DFT results

## BaCaSi in Pnma
PBEsol results
volume of the unit cell: 380.1 Å³
number of atoms in the cell: 12

## CsAlP₂Se₇ in C2
r2SCAN+rVV10 results
volume of the unit cell (22 atoms): 631.8 Å³
volume per atom: 28.72 Å³

## Nb₂SiO₇ in P4₂/mcm
r2SCAN+rVV10 results
volume of the unit cell: 781.6 Å³
number of formula units Z: 4

## AsSeCl in P2₁/m
vdW-DF3-opt2 results
volume of the unit cell: 146.7 Å³
number of formula units Z: 2

## CaY3Ag4 in P4/mmm
r²SCAN results
volume of the unit cell: 192.0 Å³
number of formula units Z: 1
volume per atom: 24.00 Å³

## MnIrCoAl in P4/nmm
PET-OMat-S (machine-learned potential) results
volume of the unit cell: 103.9 Å³
number of formula units Z: 2
volume per atom: 12.99 Å³

## TiSiN₂O in P2₁
SevenNet-l3i5 (machine-learned potential) results
volume of the unit cell: 144.1 Å³
number of formula units Z: 2

## K2CuAs in Cmcm
PET-OMAD-S (machine-learned potential) results
volume of the unit cell (Z = 4): 431.9 Å³

## copper(II) sulfide (CuS) in P4₂/mmc
PBEsol results
volume of the unit cell (Z = 2): 69.73 Å³

## Mg₂HgSn in Fm3̄m
B1WC results
volume of the unit cell (Z = 4): 347.3 Å³

## A15 V₃Ir in Pm3̄n
LDA results
volume of the unit cell: 103.3 Å³
number of atoms in the cell: 8
volume per atom: 12.91 Å³

## Ni2RhB in Cmcm
r²SCAN results
volume of the unit cell: 160.8 Å³
number of formula units Z: 4

## RbIrSi in P4/nmm
optB86b-vdW results
volume of the unit cell (6 atoms): 149.9 Å³

## Ti₃Ir₂CoInGaAl in Pm
MACE-MPA-0 (machine-learned potential) results
volume of the unit cell (Z = 1): 138.6 Å³
volume per atom: 15.40 Å³

## SrAu₂F₈ in I422
r²SCAN results
volume of the unit cell (22 atoms): 363.9 Å³
volume per atom: 16.54 Å³

## V₇W₅ in Cmmm
PET-OMat-S (machine-learned potential) results
volume of the unit cell: 350.1 Å³
number of atoms in the cell: 24

## Rb3ScCl6 in R-3
PBEsol results
volume of the unit cell (hexagonal axes, 30 atoms): 969.1 Å³

## alpha-sodium aluminate
r²SCAN results
volume of the unit cell (hexagonal axes, Z = 3): 112.2 Å³

## Ca₂ZnN₂ in I4/mmm
MACE-MPA-0 (machine-learned potential) results
volume of the unit cell (10 atoms): 162.6 Å³

## Li₂Y₂MoO₅ in P1̄
r²SCAN results
volume of the unit cell: 457.2 Å³
number of formula units Z: 4

## iridium (Ir)
PBE results
volume of the unit cell (4 atoms): 57.84 Å³

## CaPd₃Ti₄O₁₂ in I23
r²SCAN results
volume of the unit cell (40 atoms): 421.2 Å³

## YbAuSi in P6₃/mmc
r²SCAN results
volume of the unit cell (Z = 2): 125.3 Å³
volume per atom: 20.88 Å³

## Sn3TeSe5 in R3
r2SCAN+D3(BJ) results
volume of the unit cell (hexagonal axes, 27 atoms): 740.4 Å³